First-principles data

Within r²SCAN+U+rVV10, trigonal Cs3TlMn2Cl9 in P-3m1 is found to have an energy above hull (E_hull) of 27 meV/atom, a N(E_F) of 0.11 per eV per atom, a bare electronic specific heat coefficient γ of 4.1 mJ/(mol K²), a calculated density of 4.03 g cm⁻³ and a formation energy per atom including spin-orbit coupling of -1.807 eV/atom. cubic Mo3PtN in Pm-3m was studied in r2SCAN, where its energy above hull (E_hull) equals 65 meV/atom, its E_coh per atom equals 5.76 eV/atom, its N(E_F) equals 0.73 per eV per atom, its bare electronic specific heat coefficient γ equals 8.55 mJ/(mol K²), its calculated density equals 12.16 g cm⁻³ and its formation energy per atom including spin-orbit coupling equals -0.290 eV/atom. FrZnAmSe3 in Cmcm was studied in r²SCAN+rVV10, where its energy above hull (E_hull) equals 0.0 meV/atom, its N(E_F) equals 0.38 per eV per atom, its bare electronic specific heat coefficient γ equals 5.46 mJ/(mol K²), its calculated density equals 6.77 g cm⁻³ and its formation energy per atom including spin-orbit coupling equals -1.470 eV/atom. tetragonal CaScPt2 in P4/mmm was studied in r2SCAN, where its energy above hull (E_hull) equals 0.0 meV/atom, its E_coh per atom equals 5.52 eV/atom, its N(E_F) equals 0.44 per eV per atom, its bare electronic specific heat coefficient γ equals 4.16 mJ/(mol K²), its calculated density equals 10.22 g cm⁻³ and its formation energy per atom including spin-orbit coupling equals -1.113 eV/atom. Within r2SCAN, rhombohedral YTi6Ge4 in R-3m is found to have an energy above hull (E_hull) of 100 meV/atom, an E_coh per atom of 5.01 eV/atom, a N(E_F) of 0.66 per eV per atom, a bare electronic specific heat coefficient γ of 17.2 mJ/(mol K²) and a calculated density of 5.76 g cm⁻³. Within r2SCAN, trigonal RhPtSb2 in P-3m1 is found to have an energy above hull (E_hull) of 2 meV/atom, an E_coh per atom of 4.53 eV/atom, a N(E_F) of 0.45 per eV per atom, a bare electronic specific heat coefficient γ of 4.20 mJ/(mol K²), a calculated density of 11.28 g cm⁻³ and a formation energy per atom including spin-orbit coupling of -0.459 eV/atom. cubic Sr12Pd6In in Im-3 was studied in r2SCAN, where its energy above hull (E_hull) equals 56 meV/atom, its E_coh per atom equals 3.01 eV/atom, its N(E_F) equals 0.51 per eV per atom, its bare electronic specific heat coefficient γ equals 22.8 mJ/(mol K²) and its calculated density equals 4.54 g cm⁻³. Within r2SCAN, tetragonal Sc6CrS8 in I4/mmm is found to have an energy above hull (E_hull) of 68 meV/atom, an E_coh per atom of 5.42 eV/atom, a N(E_F) of 0.33 per eV per atom, a bare electronic specific heat coefficient γ of 11.6 mJ/(mol K²) and a calculated density of 3.45 g cm⁻³. Within r2SCAN, monoclinic Cr5Te4Se4 in C2/m is found to have an energy above hull (E_hull) of 25 meV/atom, an E_coh per atom of 3.43 eV/atom, a N(E_F) of 0.35 per eV per atom, a bare electronic specific heat coefficient γ of 10.8 mJ/(mol K²), a calculated density of 5.93 g cm⁻³ and a formation energy per atom including spin-orbit coupling of -0.610 eV/atom. Within r2SCAN, hexagonal CaFe2Ni3 in P6/mmm is found to have an energy above hull (E_hull) of 31 meV/atom, an E_coh per atom of 4.31 eV/atom, a N(E_F) of 0.37 per eV per atom, a bare electronic specific heat coefficient γ of 5.16 mJ/(mol K²) and a calculated density of 6.39 g cm⁻³. monoclinic LaFeC in C2/m was studied in r2SCAN, where its energy above hull (E_hull) equals 87 meV/atom, its E_coh per atom equals 5.51 eV/atom, its N(E_F) equals 0.57 per eV per atom, its bare electronic specific heat coefficient γ equals 4.05 mJ/(mol K²) and its calculated density equals 6.50 g cm⁻³. Within r2SCAN, tetragonal Ti2CrIr2AgAl2 in P-4m2 is found to have an energy above hull (E_hull) of 78 meV/atom, an E_coh per atom of 5.29 eV/atom, a N(E_F) of 0.43 per eV per atom, a bare electronic specific heat coefficient γ of 8.16 mJ/(mol K²), a calculated density of 9.93 g cm⁻³ and a formation energy per atom including spin-orbit coupling of -0.640 eV/atom. Within r2SCAN, orthorhombic Pd8Sn2S in Immm is found to have an energy above hull (E_hull) of 59 meV/atom, an E_coh per atom of 4.24 eV/atom, a N(E_F) of 0.31 per eV per atom, a bare electronic specific heat coefficient γ of 8.0 mJ/(mol K²), a calculated density of 10.53 g cm⁻³ and a formation energy per atom including spin-orbit coupling of -0.391 eV/atom. tetragonal HfMnPd14 in P4/mmm was studied in r2SCAN, where its energy above hull (E_hull) equals 22 meV/atom, its E_coh per atom equals 4.52 eV/atom, its N(E_F) equals 0.86 per eV per atom, its bare electronic specific heat coefficient γ equals 32.3 mJ/(mol K²), its calculated density equals 11.79 g cm⁻³ and its formation energy per atom including spin-orbit coupling equals -0.330 eV/atom. hexagonal Ti4GaAlO2 in P-6m2 was studied in r2SCAN, where its energy above hull (E_hull) equals 86 meV/atom, its E_coh per atom equals 5.45 eV/atom, its N(E_F) equals 0.63 per eV per atom, its bare electronic specific heat coefficient γ equals 11.84 mJ/(mol K²) and its calculated density equals 5.21 g cm⁻³. Within r2SCAN, monoclinic VFe5Ni6 in C2/m is found to have an energy above hull (E_hull) of 20 meV/atom, an E_coh per atom of 4.77 eV/atom, a N(E_F) of 0.54 per eV per atom, a bare electronic specific heat coefficient γ of 15.4 mJ/(mol K²) and a calculated density of 8.38 g cm⁻³.